Computed values

formula, symmetry, method, result
tetragonal B2PAs, "P-4m2, No. 115", PBEsol, conventional cell volume (4 atoms) 50.20 Å³
orthorhombic K2ZnSe2, "Ibam, No. 72", PET-OMAD-S (machine-learned potential), volume of the unit cell 573.7 Å³; number of formula units Z 4
trigonal Hf2ZrO6, "P-3m1, No. 164", PET-OMAD-S (machine-learned potential), volume of the conventional unit cell 95.89 Å³; number of atoms in the cell 9
ZnFeO2, Cm, r²SCAN+U, cell volume (Z = 2) 96.88 Å³; volume per atom 12.11 Å³
Y2C2F, C2/c, r2SCAN, unit cell volume (20 atoms) 319.4 Å³; volume per atom 15.97 Å³
tetragonal LuAs2O4Cl, "P4/mmm, No. 123", r2SCAN, unit-cell volume 109.4 Å³; number of formula units Z 1
cubic MgSc2Ir, "Fm-3m, No. 225", PET-OMAD-S (machine-learned potential), cell volume (16 atoms) 287.2 Å³
hexagonal ZnTe, "P6422, No. 181", SevenNet-l3i5 (machine-learned potential), unit-cell volume (6 atoms) 159.9 Å³
orthorhombic IrPd5, "Amm2, No. 38", PBEsol, volume of the unit cell (Z = 2) 173.7 Å³
rhombohedral V3Mo3Si2, "R32, No. 155", HSE06, conventional cell volume (hexagonal axes) 322.1 Å³; number of formula units Z 3
orthorhombic IrSeBr, "Pnma, No. 62", r²SCAN+rVV10, conventional cell volume 253.0 Å³; number of atoms in the cell 12
tetragonal RbAg2AsO4, "I-42m, No. 121", r2SCAN, unit cell volume 254.7 Å³; number of atoms in the cell 16
tetragonal Sr2ZrTiN4, "P4mm, No. 99", r²SCAN+SOC, volume of the conventional unit cell (8 atoms) 125.7 Å³; volume per atom 15.72 Å³
tetragonal BS, "I4/m, No. 87", r2SCAN, cell volume V 436.2 Å³; number of atoms in the cell 32
triclinic CoP4O11, "P-1, No. 2", r²SCAN+U, volume of the unit cell 798.1 Å³; number of formula units Z 4
tetragonal Rh4Pd4Zn6Te, "P4mm, No. 99", r2SCAN, conventional cell volume (30 atoms) 439.8 Å³